Calculated properties

1. hexagonal europium disilicide (P6/mmm): DFT (r2SCAN) states at the Fermi level per eV per atom of its element (Eu 5d) 0.35, states at the Fermi level per eV per atom of its element (Eu 4f) 0.39, states at the Fermi level per eV per atom of its element (Si 3p) 0.19